DFT results

- film of ZnSiO$_{3}$(110) [C2/c] on SiC(110) [F$\bar{4}$3m]: r2SCAN+rVV10 with HSE06 band edges valence-band offset (ZnSiO$_{3}$ minus SiC) -2.09 eV, conduction-band offset (ZnSiO$_{3}$ minus SiC) 1.24 eV
- film of ScAlO$_{3}$(100) [Pnma] on CdS(110) [F$\bar{4}$3m]: r2SCAN+rVV10 with HSE06 band edges valence-band offset (ScAlO$_{3}$ minus CdS) -1.90 eV, conduction-band offset (ScAlO$_{3}$ minus CdS) 2.53 eV
- film of RbNdS$_{2}$(0001) [R$\bar{3}$m] on HfO$_{2}$(111) [Fm$\bar{3}$m]: r2SCAN+rVV10 with HSE06 band edges (remark: 4f levels left out) valence-band offset (RbNdS$_{2}$ minus HfO$_{2}$) 4.75 eV, conduction-band offset (RbNdS$_{2}$ minus HfO$_{2}$) 2.39 eV
- film of Mg$_{3}$NF$_{3}$(100) [Pm$\bar{3}$m] on AgIn$_{5}$Se$_{8}$(001) [P$\bar{4}$2m]: r2SCAN+rVV10 with HSE06 band edges valence-band offset (Mg$_{3}$NF$_{3}$ minus AgIn$_{5}$Se$_{8}$) -0.381 eV, conduction-band offset (Mg$_{3}$NF$_{3}$ minus AgIn$_{5}$Se$_{8}$) 3.92 eV